Calculated properties

| Compound | Space group | Method | Remark | Result |
|---|---|---|---|---|
| AuNb7 | P4/mmm | GFN1-xTB (tight binding) | - | lowest zone-centre optic mode frequency (negative when imaginary) 47.55 cm-1 |
| Be2CaRb2S4 | C2/m | DFT-r2SCAN | - | E_hull 43 meV atom⁻¹; cohesive energy per atom 4.08 eV per atom; density 2.89 g cm⁻³ |
| Ti2Zr2C3 | C2/m | DFT-r2SCAN | - | total magnetic moment per atom 0.00 μB/atom |
| Ca2CrO3(PO4) | Cm | r²SCAN+U and HSE06 | signs depend on the cell's orientation | piezoelectric modulus d11 3.9 pC/N; piezoelectric modulus d12 -0.1 pC/N; piezoelectric modulus d13 -2.0 pC/N; piezoelectric modulus d15 -4.4 pC/N; piezoelectric modulus d24 26.0 pC/N; piezoelectric modulus d26 -31.2 pC/N |